Within r2SCAN, monoclinic Na₂Hf₃ZrN₆ (Cm, no. 8) is found to have a computed bandgap of 2.29 eV. tetragonal CaMg₂Ag₂ (I4/mmm, no. 139) (+2% biaxial strain in the (100) plane, other dimensions held) was studied in SCAN, where its computed bandgap equals 0.00 eV. A (100) slab of orthorhombic Ti₅Sn (Cmmm, no. 65) (6.0 Å film) was studied in HSE06, where its computed bandgap equals 0.00 eV. rhombohedral calcium hexafluoroplumbate (R3̄, no. 148) was studied in QSGW, where its computed bandgap equals 9.77 eV. tetragonal NaLiS (P4/nmm, no. 129) was studied in PBEsol+SOC, where its computed bandgap equals 3.02 eV. Within HSE06, orthorhombic FeRuN₄ (P2₁2₁2, no. 18) is found to have a computed bandgap of 0.00 eV. monoclinic Mg₂ZnHgSSe₃ (Pm, no. 6) (at 1 GPa) was studied in HSE06, where its computed bandgap equals 1.90 eV. Within G0W0 with spin-orbit coupling, tetragonal SrBePF (P4/nmm, no. 129) is found to have a computed bandgap of 2.57 eV.